Simulation summary

Compound & Space group & Functional & Reflectance (λ = 450 nm) [%] & Reflectance (λ = 550 nm) [%] & Reflectance (λ = 633 nm) [%] & Reflectance (λ = 650 nm) [%] \\
\hline
PbBi2O6 & P42/mnm & r2SCAN & 17 & 15 & 14 & 15 \\